[MACE-MPA-0 (machine-learned potential)] β-NiMn: unit cell volume = 25.26 Å³, number of formula units Z = 1, volume per atom = 12.63 Å³
[r²SCAN+rVV10] monoclinic Sr3Al2P4 in C2/c: volume of the unit cell (Z = 4) = 888.1 Å³
[MACE-MPA-0 (machine-learned potential)] triclinic ScInGa2Al4O12 in P1: unit-cell volume = 220.3 Å³, number of atoms in the cell = 20, volume per atom = 11.02 Å³
[HSE] orthorhombic TaSi in Pnma: unit cell volume (8 atoms) = 121.0 Å³
[r²SCAN] orthorhombic Cu3Ga in Imm2: cell volume V (Z = 2) = 97.68 Å³
[r²SCAN+rVV10] 12R-Cs2NaAlF6: unit cell volume (hexagonal axes, Z = 6) = 956.4 Å³
[PET-MAD-S 1.6+D3(BJ) (machine-learned potential)] monoclinic GeTi3O8 in C2/m: conventional cell volume (Z = 2) = 241.3 Å³
[r²SCAN] Nb3MoAl2B2 in P3m1: unit cell volume (Z = 1) = 118.9 Å³